Computed values

## MnP4 [Cc], P vacancy, site 4a at 0.29 0.06 0.52
r²SCAN with HSE06 band edges results
remark: further charges may be stable
emission width at 300 K (hole capture at charge -1): 0.19 eV

## K$_2$AgAs$_3$Se$_6$ [P2$_1$/c, No. 14], point defect Va$_{\mathrm{Ag}}$
r²SCAN+rVV10 with HSE06 band edges results
remark: further charges may be stable
emission width at 300 K (electron capture at charge 0): 0.40 eV

## sodium ditellurite [C2/c, No. 15], point defect Te$_{\mathrm{Na}}$, 8f lattice site located at 0.17, 0.01, 0.71
r²SCAN with HSE06 band edges results
remark: further charges may be stable
emission width at 300 K (hole capture at charge -1): 0.57 eV

## tricalcium tungstate [P2$_1$/c, No. 14], point defect La$_{\mathrm{Ca}}$, 4e site (0.23, 0.06, 0.74)
hybrid DFT (HSE06) results
remark: further charges may be stable
emission width at 300 K (hole capture at charge 0): 0.69 eV

## monocalcium aluminate [P2$_1$/c, No. 14], point defect Al$_{\mathrm{i}}$
r²SCAN with HSE06 band edges results
remark: further charges may be stable
emission width at 300 K (hole capture at charge +1): 0.88 eV

## AgCuAl$_2$Se$_4$ [I-42m, No. 121], point defect Si$_{\mathrm{Al}}$
r²SCAN with HSE06 band edges results
emission width at 300 K (hole capture at charge 0): 0.34 eV

## barium hexafluoroarsenate [P1, No. 1], point defect Ge$_{\mathrm{As}}$, Wyckoff position 1a (0.9, 0.67, 0.74)
r²SCAN+rVV10 with HSE06 band edges results
remark: further charges may be stable
emission width at 300 K (electron capture at charge 0): 1.02 eV

## Tl$_3$Cu$_3$Ta$_2$S$_8$ [C2, No. 5], point defect Ta$_{\mathrm{Cu}}$, Wyck. 4c, x/a = 0.13, y/b = 0.25, z/c = 0.68
r²SCAN+rVV10 with HSE06 band edges results
emission width at 300 K (hole capture at charge 0): 0.27 eV

## α-Bi$_2$O$_2$(SeO$_3$), point defect Mg$_{\mathrm{Bi}}$, Wyck. 4c, x/a = 0.38, y/b = 0.25, z/c = 0.47
r²SCAN+rVV10 with HSE06 band edges results
remark: further charges may be stable
emission width at 300 K (electron capture at charge 0): 0.66 eV

## ZnGaAlO$_4$ [Imma, No. 74], point defect Va$_{\mathrm{Al}}$
r²SCAN with HSE06 band edges results
emission width at 300 K (electron capture at charge -2): 0.67 eV

## BaLu$_2$O$_4$ [Pnma, No. 62], point defect Lu$_{\mathrm{i}}$
hybrid DFT (HSE06) results
emission width at 300 K (hole capture at charge +2): 0.42 eV

## magnesia, point defect Mn$_{\mathrm{Mg}}$
hybrid DFT (HSE06) results
emission width at 300 K (electron capture at charge +1): 0.92 eV

## yttrium carbodiimide [R-3c, No. 167], point defect Y$_{\mathrm{i}}$
r²SCAN with HSE06 band edges results
emission width at 300 K (electron capture at charge +2): 0.69 eV

## TiSi$_2$O$_6$ [C2/c, No. 15], point defect O$_{\mathrm{i}}$
r²SCAN with HSE06 band edges results
remark: further charges may be stable
emission width at 300 K (hole capture at charge -2): 0.73 eV

## 4H-silicon carbide, point defect Co$_{\mathrm{Si}}$, Wyck. 2b, frac. coords. 1/3 2/3 0.25
hybrid DFT (HSE06) results
emission width at 300 K (hole capture at charge -2): 0.40 eV

## Pb4ZrTi3O12 [I4mm], N on O's site, site 8d at 0.25 0 0.82
r²SCAN with HSE06 band edges results
emission width at 300 K (electron capture at charge 0): 0.62 eV

## Ga$_2$TeS$_2$ [I4$_1$md, No. 109], point defect Te$_{\mathrm{S}}$
r²SCAN+rVV10 with HSE06 band edges results
emission width at 300 K (hole capture at charge -2): 0.39 eV

## GaAlF$_6$ [R-3, No. 148], point defect Mg$_{\mathrm{Al}}$
r²SCAN with HSE06 band edges results
remark: further charges may be stable
emission width at 300 K (electron capture at charge 0): 0.89 eV

## YAlTeO$_6$ [P-31c, No. 163], point defect Mg$_{\mathrm{Y}}$
r²SCAN with HSE06 band edges results
remark: further charges may be stable
emission width at 300 K (electron capture at charge 0): 0.75 eV

## Ba$_2$YAlSe$_5$ [P-1, No. 2], point defect Va$_{\mathrm{Ba}}$, Wyckoff position 2i (0.13, 0.48, 0.29)
r²SCAN+rVV10 with HSE06 band edges results
remark: further charges may be stable
emission width at 300 K (electron capture at charge -1): 0.41 eV

## matlockite-type strontium chlorofluoride, point defect Va$_{\mathrm{F}}$
r²SCAN with HSE06 band edges results
emission width at 300 K (hole capture at charge 0): 0.65 eV

## calcium selenogallate [I422, No. 97], point defect Va$_{\mathrm{Ga}}$
r²SCAN+rVV10 with HSE06 band edges results
emission width at 300 K (electron capture at charge -2): 0.39 eV

## scheelite-type potassium periodate, point defect H$_{\mathrm{i}}$
r²SCAN with HSE06 band edges results
emission width at 300 K (hole capture at charge 0): 0.74 eV

## cubic perovskite strontium metasilicate, point defect Va$_{\mathrm{Si}}$
r²SCAN with HSE06 band edges results
emission width at 300 K (electron capture at charge -3): 0.66 eV

## hafnium titanate [P2/c, No. 13], point defect N$_{\mathrm{O}}$, Wyckoff site 4g, x = 0.25, y = 0.44, z = 0.99
r²SCAN with HSE06 band edges results
remark: further charges may be stable
emission width at 300 K (electron capture at charge 0): 0.68 eV

## CaHfTi$_2$O$_7$ [P-1, No. 2], point defect Al$_{\mathrm{Ti}}$, Wyckoff position 2i (0.37, 0.13, 0.75)
r²SCAN with HSE06 band edges results
emission width at 300 K (electron capture at charge 0): 0.68 eV

## beta-K2SO4-type barium orthosilicate, point defect K$_{\mathrm{Ba}}$, Wyck. 4c, x/a = 0.34, y/b = 0.25, z/c = 0.92
r²SCAN with HSE06 band edges results
remark: further charges may be stable
emission width at 300 K (electron capture at charge 0): 0.71 eV

## monoclinic gallium(III) oxide, point defect Ta$_{\mathrm{Ga}}$, Wyckoff position 4i (0.34, 0, 0.19)
DD-RSH-CAM results
remark: further charges may be stable
emission width at 300 K (hole capture at charge +1): 0.74 eV

## m-hafnia, point defect N$_{\mathrm{i}}$
r²SCAN with HSE06 band edges results
remark: further charges may be stable
emission width at 300 K (electron capture at charge 0): 0.77 eV

## Cd$_5$SeS$_4$ [R3m, No. 160], point defect Se$_{\mathrm{i}}$
r²SCAN+rVV10 with HSE06 band edges results
emission width at 300 K (electron capture at charge +1): 0.33 eV

## α-CaAlF5 [C2/c], interstitial H
r²SCAN with HSE06 band edges results
emission width at 300 K (hole capture at charge -1): 1.17 eV

## indium gallium zinc oxide (ZnInGaO4) [R3m, rhombohedral], Er dopant on an In site
DD-RSH-CAM results
emission width at 300 K (electron capture at charge +1): 0.67 eV